First-principles data

triclinic CaCr$_2$F$_{12}$ (space group P$\bar{1}$) / r²SCAN+U+rVV10 / magnitude of e²qQ/h at the Cr site: 36.9 MHz / highest Cr NQR frequency: 19.7 MHz
tetragonal ZrNbIr$_6$ (space group P4/mmm) / r2SCAN / magnitude of e²qQ/h at the Nb site: 1.74 MHz / highest Nb NQR frequency: 0.291 MHz
orthorhombic CaLaO(BO$_3$) (space group Pnma) / r2SCAN / magnitude of e²qQ/h at the La site: 75.5 MHz / highest La NQR frequency: 16.2 MHz / zz component of the B electric-field-gradient tensor in its principal axis system: 2.70 ×10²¹ V/m² / asymmetry parameter of the electric field gradient at B: 0.03 / magnitude of e²qQ/h at the B site: 2.65 MHz / highest B NQR frequency: 1.33 MHz
monoclinic V$_4$CrAl (space group P2/m) / r2SCAN / magnitude of e²qQ/h at the Al site: 3.79 MHz / highest Al NQR frequency: 1.14 MHz
cubic Ba$_2$LaFeO$_6$ (space group Fm$\bar{3}$m) / r²SCAN+U / magnitude of e²qQ/h at the La site: 0.197 MHz / highest La NQR frequency: 0.042 MHz / zz component of the Fe electric-field-gradient tensor in its principal axis system: -0.025 ×10²¹ V/m² / asymmetry parameter of the electric field gradient at Fe: 0.00 / zz component of the O electric-field-gradient tensor in its principal axis system: 9.00 ×10²¹ V/m² / asymmetry parameter of the electric field gradient at O: 0.00
monoclinic Sr$_2$MnCmO$_6$ (space group P2$_1$/c) / r²SCAN+U / magnitude of e²qQ/h at the Mn site: 3.54 MHz / highest Mn NQR frequency: 1.02 MHz
Ni2(dobdc) (C$_8$H$_2$Ni$_2$O$_6$) / r²SCAN+rVV10 / magnitude of e²qQ/h at the H site: 0.199 MHz / highest H NQR frequency: 0.152 MHz
orthorhombic HgC$_4$N$_2$H$_4$Br$_2$ (space group Imma) / r²SCAN+rVV10 / magnitude of e²qQ/h at the Br site: 147 MHz / highest Br NQR frequency: 74.1 MHz
orthorhombic NiPd$_2$Sb$_2$ (space group Ibam) / r2SCAN / magnitude of e²qQ/h at the Pd site: 66.6 MHz / highest Pd NQR frequency: 19.0 MHz / zz component of the Sb electric-field-gradient tensor in its principal axis system: -6.92 ×10²¹ V/m² / asymmetry parameter of the electric field gradient at Sb: 0.64 / magnitude of e²qQ/h at the Sb site: 90.9 MHz / highest Sb NQR frequency: 25.5 MHz
tetragonal Ca$_2$Rh$_4$CuAs$_3$ (space group P$\bar{4}$m2) / r2SCAN / magnitude of e²qQ/h at the Cu site: 3.00 MHz / highest Cu NQR frequency: 1.50 MHz
orthorhombic In$_2$Ga$_4$Al (space group Cmmm) / r2SCAN / magnitude of e²qQ/h at the Al site: 0.799 MHz / highest Al NQR frequency: 0.212 MHz
Pd5InS (space group P4/mmm) / r2SCAN / magnitude of e²qQ/h at the S site: 2.39 MHz / highest S NQR frequency: 1.20 MHz
rhombohedral PaSc$_3$Ru$_3$ (space group R3m) / r2SCAN / magnitude of e²qQ/h at the Ru site: 161 MHz / highest Ru NQR frequency: 47.9 MHz
monoclinic BaGdI$_4$ (space group C2/c) / r²SCAN+rVV10 / magnitude of e²qQ/h at the Gd site: 493 MHz / highest Gd NQR frequency: 247 MHz
monoclinic Ca$_2$La$_3$Pd$_2$ (space group C2/m) / r2SCAN / magnitude of e²qQ/h at the Pd site: 121 MHz / highest Pd NQR frequency: 34.6 MHz
tetragonal ScZrTaO$_6$ (space group P4$_2$nm) / r2SCAN / magnitude of e²qQ/h at the Zr site: 27.3 MHz / highest Zr NQR frequency: 7.84 MHz / zz component of the Ta electric-field-gradient tensor in its principal axis system: -15.9 ×10²¹ V/m² / asymmetry parameter of the electric field gradient at Ta: 0.61 / magnitude of e²qQ/h at the Ta site: 1220 MHz / highest Ta NQR frequency: 251 MHz
hexagonal Zr$_3$Ti$_2$Pt$_3$ (space group P6$_3$/mcm) / r2SCAN / magnitude of e²qQ/h at the Ti site: 12.3 MHz / highest Ti NQR frequency: 2.65 MHz
orthorhombic CaSc$_2$Se$_3$ (space group Immm) / r2SCAN / magnitude of e²qQ/h at the Sc site: 6.42 MHz / highest Sc NQR frequency: 1.37 MHz
triclinic V$_6$GaAl$_2$ (space group P$\bar{1}$) / r2SCAN / magnitude of e²qQ/h at the Al site: 6.23 MHz / highest Al NQR frequency: 1.86 MHz
triclinic SrCr(PO$_4$)$_2$ (space group P$\bar{1}$) / r²SCAN+U / magnitude of e²qQ/h at the Cr site: 25.1 MHz / highest Cr NQR frequency: 12.9 MHz
monoclinic SrGeSe$_3$ (space group P2$_1$/c) / r²SCAN+rVV10 / magnitude of e²qQ/h at the Ge site: 27.6 MHz / highest Ge NQR frequency: 4.57 MHz
Mn2PdTe6 (space group P-31m) / r²SCAN+rVV10 / magnitude of e²qQ/h at the Pd site: 12.6 MHz / highest Pd NQR frequency: 3.78 MHz / zz component of the Te electric-field-gradient tensor in its principal axis system: 16.8 ×10²¹ V/m² / asymmetry parameter of the electric field gradient at Te: 0.32
hexagonal SrMgAg (space group P$\bar{6}$2m) / r2SCAN / magnitude of e²qQ/h at the Mg site: 2.54 MHz / highest Mg NQR frequency: 0.691 MHz
LaZnSbO (space group P4/nmm) / r2SCAN / magnitude of e²qQ/h at the Zn site: 3.51 MHz / highest Zn NQR frequency: 1.05 MHz / zz component of the Sb electric-field-gradient tensor in its principal axis system: 2.38 ×10²¹ V/m² / asymmetry parameter of the electric field gradient at Sb: 0.00 / magnitude of e²qQ/h at the Sb site: 31.2 MHz / highest Sb NQR frequency: 9.36 MHz